First-principles data

Task: estimate the r2SCAN+rVV10 result for Li$_{4}$OBr$_{2}$ (P-6, #174).
Answer: net moment 0.00 μB/formula unit

Q: What does r2SCAN+rVV10 give for Hf$_{2}$TiSb$_{3}$ (R-3m, #166)?
A: The net moment is 0.00 μB/formula unit.

Task: estimate the r2SCAN+rVV10 result for Tl$_{3}$SrBr$_{5}$ (P4$_{1}$, #76).
Answer: net moment 0.00 μB/formula unit

Task: estimate the r²SCAN result for IrPtSi (F-43m, #216).
Answer: net moment 0.00 μB/formula unit

Task: estimate the HSE06 result for Nb3CoAl3Ga2 (P-62m) (remark: another spin order may be lower).
Answer: net moment 1.44 μB/formula unit

Task: estimate the r2SCAN+rVV10 result for Al$_{5}$Sb$_{4}$P (I-4, #82).
Answer: net moment 0.00 μB/formula unit

Task: estimate the r2SCAN+U result for Co$_{2}$P$_{2}$O$_{7}$ (C2/c, #15).
Answer: net moment 0.00 μB/formula unit

Q: What does r2SCAN+rVV10 give for LiCa$_{3}$AlAs$_{2}$S$_{2}$ (R3m, #160)?
A: The net moment is 0.00 μB/formula unit.

Task: estimate the HSEsol result for antifluorite Rb$_{2}$Te.
Answer: net moment 0.00 μB/formula unit

Q: What does r2SCANh give for TiTaO$_{3}$N (P2$_{1}$, #4)?
A: The net moment is 0.00 μB/formula unit.

Q: What does r2SCAN+U give for Cu$_{3}$Fe$_{3}$Sc$_{5}$CrO$_{15}$ (P31m, #157) (remark: the magnetic order is undecided)?
A: The net moment is 2.00 μB/formula unit.

Task: estimate the r²SCAN result for BaYCu2Ge2 (P-3m1).
Answer: net moment 0.00 μB/formula unit